First-principles data

CaLa3Al6Th2O18 (P321) by r²SCAN+U => volume of the unit cell (Z = 1) 322.5 Å³
NbRh₂Pd (P4/mmm, No. 123) by DFT-PBEsol => unit cell volume (4 atoms) 57.82 Å³, volume per atom 14.46 Å³
Ba2Pt9Al16 (Immm) by DFT-r2SCAN => cell volume (Z = 2) 943.4 Å³
Ni₃RuSb₃ (Cmcm, No. 63) by r²SCAN+rVV10 => unit-cell volume (28 atoms) 452.8 Å³, volume per atom 16.17 Å³
Ta3MoC4 (Pmmm) by DFT-r2SCAN => cell volume V 87.51 Å³, number of atoms in the cell 8
CsCr₂Se₄ (P2/m, No. 10) by DFT-r2SCAN => unit cell volume 197.5 Å³, number of atoms in the cell 7
Ti₃Mo₂ (R3̄m, No. 166) by DFT-PBEsol => cell volume (hexagonal axes) 235.7 Å³, number of atoms in the cell 15
Sr2AuP (R3m) by rMS-RPBEl => unit cell volume (hexagonal axes) 402.8 Å³, number of atoms in the cell 12, volume per atom 33.57 Å³
Sr₆CuGa (Amm2, No. 38) by DFT-r2SCAN => volume of the unit cell (16 atoms) 743.2 Å³, volume per atom 46.45 Å³
Mg₈LaPr₃ (P4̄m2, No. 115) by PET-OMat-S (machine-learned potential) => unit cell volume (Z = 1) 332.2 Å³
YTi₆S₁₃Cl (R3, No. 146) by HSE06+D3 => cell volume (hexagonal axes) 1318 Å³, number of atoms in the cell 63
In₂SnO₄ (P42₁2, No. 90) by r²SCAN+rVV10 => unit cell volume (14 atoms) 209.3 Å³
Au2SbCl (R3m) by DFT-PBE => cell volume (hexagonal axes, 12 atoms) 334.2 Å³
ScMn₄Zn₄Ga₄ (I4/mmm, No. 139) by DFT-r2SCAN => cell volume V (Z = 2) 399.9 Å³
RbSbO₂ (C2/c, No. 15) by DFT-PBEsol => cell volume V (Z = 4) 331.5 Å³
Gd₃Sc₂Sn₃ (P6₃/mcm, No. 193) by DFT-r2SCAN => unit cell volume 432.3 Å³, number of formula units Z 2, volume per atom 27.02 Å³
YScGaN₃ (Imm2, No. 44) by DFT-PBEsol => unit cell volume (Z = 2) 141.2 Å³
Fe₂Pd₉Cu (P4/mmm, No. 123) by DFT-r2SCAN => unit-cell volume 171.7 Å³, number of atoms in the cell 12
Mg2InPSe2 (P3m1) by r²SCAN+rVV10 => cell volume 155.9 Å³, number of formula units Z 1
cubic perovskite barium titanium oxide by MACE-MPA-0 (machine-learned potential) => cell volume 65.52 Å³, number of formula units Z 1, volume per atom 13.10 Å³
Fe₆GeGa (P6̄m2, No. 187) by SevenNet-0 (machine-learned potential) => unit cell volume (8 atoms) 96.40 Å³
LuZrOsZn (P4/nmm) by DFT-r2SCAN => unit cell volume 149.8 Å³, number of atoms in the cell 8
NbMo₃Al₄ (I4mm, No. 107) by DFT-r2SCAN => volume of the unit cell 251.4 Å³, number of formula units Z 2, volume per atom 15.71 Å³
KNO₃ (nitrate of potash) (R32, No. 155) by DFT-r2SCAN => unit cell volume (hexagonal axes, 15 atoms) 258.3 Å³, volume per atom 17.22 Å³